DFT results

crystal & space group & functional & result \\
\hline
RbCaHgCl₅ & C2/c & r²SCAN+rVV10 & mean Bader charge (Rb) 0.88 e; mean Bader charge (Ca) 1.60 e; mean Bader charge (Hg) 0.90 e; mean Bader charge (Cl) -0.68 e \\
LaCrUO₆ & P-31c & r²SCAN+U & mean Bader charge (La) 2.28 e; mean Bader charge (Cr) 1.87 e; mean Bader charge (U) 2.98 e; mean Bader charge (O) -1.19 e \\
CaPb2As2 & R-3m & r²SCAN+rVV10 & mean Bader charge (Ca) 1.43 e; mean Bader charge (Pb) 0.49 e; mean Bader charge (As) -1.20 e \\